Calculated properties

DFT (r2SCAN) predicts that HgZn2SeTe2 [Imm2] has a calculated VBM–CBM gap of 0.63 eV. r²SCAN+rVV10 gives Y8ZrN6 [R-3] an elastic shear modulus of 57 GPa and an E of 145 GPa. DFT (r2SCAN) gives Ca2Hg6S5Se3 [P3m1] an average volume per atom of 28.7 A^3/atom. DD-RSH-CAM predicts that selenium-site chlorine in ternary skutterudite Rh2Ge3Se3 [R-3] (site 18f at 0.02 0.19 0.33) (remark: further charges may be stable) has a trap level Et − Ev (0/+) of 0.84 eV and a trap depth Ec − Et (0/+) of 0.04 eV.